Calculated properties

crystal & space group & system & functional & remark & result \\
\hline
SnGe & P21 & (001) surface, 15.1 Å film, hydrogen-capped & DFT-HSE06 & - & nucleus-to-nucleus film thickness excluding hydrogen atoms 13.48 Å; minimum interatomic distance excluding H atoms 2.483 Å \\
Sr2LaV2O7 & I4/mmm & - & DFT-r2SCAN & - & average volume per atom 12.6 Å³/atom \\
trigonal CaLaO$_2$ & P$\bar{3}$m1 & - & DFT-r2SCAN & - & volumetric mass density 4.53 g/cm³; atomization energy per atom 5.90 eV per atom \\
tetragonal Ca$_5$Cu$_2$N$_4$ & P4/ncc & - & DFT-r2SCAN & - & band gap pressure coefficient -8.4 meV/GPa; calculated bandgap volume deformation potential α$_V$ 0.60 eV; calculated volume deformation potential of the minimum direct band gap 0.65 eV; bulk modulus 71.5 GPa \\
cubic Sr$_4$Zr$_3$PbO$_{12}$ & Im$\bar{3}$m & - & MACE-MPA-0 (machine-learned potential) & - & K$_0$ 143 GPa \\
hexagonal LiMg$_4$Os$_2$H$_{13}$ & P6$_3$/mmc & - & DFT-r2SCAN & - & E$_{hull}$ 0.0 meV per atom; atomization energy per atom 3.16 eV per atom; volumetric mass density 4.71 g/cm³; formation energy with SOC -0.405 eV per atom \\
trigonal Eu$_2$H$_3$Br & P$\bar{3}$m1 & at 300 K & DFT-r2SCAN & - & lattice thermal conductivity along the a axis 2.9 W m⁻¹ K⁻¹; lattice thermal conductivity κ$_l$ in the b direction 2.9 W m⁻¹ K⁻¹; κ$_L$ along c 2.5 W m⁻¹ K⁻¹ \\
monoclinic VPS$_4$ & C2/m & - & DFT-HSE06 & - & calculated E$_g$ (1L) 1.05 eV \\
V5Mo4 & P-3m1 & - & DFT-PBEsol & - & D(E) averaged from about 0.2 eV below to about 0.2 eV above E$_F$ 0.828 states/eV per atom; Voigt–Reuss–Hill shear modulus 63.99 GPa; Hill Young's modulus E$_H$ 176.0 GPa; C$_{11}$ 313.6 GPa; C$_{12}$ 188.2 GPa; C$_{13}$ 198.7 GPa \\
orthorhombic Sr$_3$GeI$_8$ & C222 & - & r²SCAN+rVV10 & - & average volume per atom 44.7 Å³/atom \\
Sm2O2(CN2) & P-3m1 & - & DFT-r2SCAN & - & phonon free energy at 50 K 82 meV per atom; phonon free energy at 100 K 80 meV per atom; phonon free energy at 200 K 71 meV per atom; phonon free energy at 298 K 53 meV per atom; phonon free energy at 600 K -34 meV per atom; phonon free energy at 1000 K -203 meV per atom \\
(110)-oriented tetragonal Sr$_2$MgRhO$_6$ surface & I4/m & top layer Sr$_2$O$_2$, then O, from the bulk band edges & DFT-HSE06 & - & E$_{vac}$ − E$_{CBM}$ 4.21 eV \\
rhombohedral Ba$_2$AgAs & R$\bar{3}$m & - & PET-OMat-S+D3(BJ) (machine-learned potential) & - & C$_{44}$ 17.17 GPa; Poisson's ratio from the Hill-averaged bulk and shear moduli 0.271; polycrystalline longitudinal sound velocity 2.778 km s⁻¹; speed of sound (shear waves, polycrystal) 1.557 km s⁻¹; Debye temperature from elastic constants 152.0 K \\
orthorhombic Ag$_2$SnGeS$_4$ & Ama2 & - & DFT-r2SCAN & - & average QTAIM atomic volume of Ag 21.2 Å³; average QTAIM atomic volume of Sn 24.7 Å³; average QTAIM atomic volume of Ge 12.6 Å³; average QTAIM atomic volume of S 26.0 Å³ \\
orthorhombic Ca$_2$AgSi$_3$ & Fmmm & holes & r²SCAN + SOC & The undoped crystal's own electrons and holes change the coefficient by 10 μV/K or more up to 10²¹ per cm³ at 300 K, up to 10²¹ at 600 K and up to 10²¹ at 900 K, and the second set's often at heavier doping and lower temperature too. Those values, of which some even have their sign reversed, hang on the overlap, and on giving electrons and holes the same relaxation time. r2SCAN can close a real gap. HSE06 gives these bands no gap & (S²σ/τ)_max at T = 600 K 0.0071 ×10¹⁰ W/(m K² s); (S²σ/τ)_max at T = 900 K 0.13 ×10¹⁰ W/(m K² s) \\
orthorhombic KPbPS$_4$ & Pnma & - & DFT-HSE06 & - & calculated minimum direct band gap 3.29 eV; calculated band gap with SOC 3.02 eV; calculated minimum direct band gap with spin-orbit coupling 3.08 eV \\
triclinic Mn$_8$O$_{13}$F$_3$ & P1 & - & r²SCAN+U & - & saturation magnetisation μ_0M_s 1.34 T; spin polarization at the Fermi level 100 % \\
monoclinic TaPd$_8$Zn$_2$ & C2/m & - & DFT-r2SCAN & - & electronic DOS at the Fermi energy 0.54 per eV per atom \\
tetragonal YInSn$_2$ & P4/mmm & - & DFT-r2SCAN & - & density of states at the Fermi energy including spin-orbit interaction 0.43 per eV per atom \\
cubic ordered Mg$_{0.75}$Cd$_{0.25}$Te & P$\bar{4}$3m & n-type carriers & HSE06 + SOC & - & S (900 K, doping 1e+18 cm⁻³) -432 μV/K; S (900 K, doping 1e+19 cm⁻³) -244 μV/K; S (900 K, doping 1e+20 cm⁻³) -113 μV/K \\
triclinic C$_{14}$H$_{13}$ClCuN$_2$O$_6$ & P$\bar{1}$ & - & r²SCAN+rVV10 & - & V$_{zz}$ at the Cu nucleus -10.6 ×10²¹ V/m²; EFG asymmetry parameter η at the Cu site 0.75; size of the Cu NMR quadrupolar coupling C$_Q$ 56.2 MHz; highest Cu NQR frequency 30.6 MHz; V$_{zz}$ at the Cl nucleus 13.8 ×10²¹ V/m²; EFG asymmetry parameter η at the Cl site 0.18 \\
Cs2(OH)F & P21/m & - & DFT-r2SCAN & - & calculated minimum direct band gap 4.56 eV \\
(110)-oriented tetragonal ReSiB surface & I4mm & - & DFT-r2SCAN & - & surface energy per unit area 2.62 J m-2 \\
trigonal ZnHg$_5$S$_2$Te$_4$ & P3m1 & - & DFT-PBEsol & - & lowest Γ-point phonon frequency excluding acoustic modes (imaginary reported as negative) 14.55 cm⁻¹ \\